DFT results

* FeB-type ThSi: r2SCAN bulk modulus K 99 GPa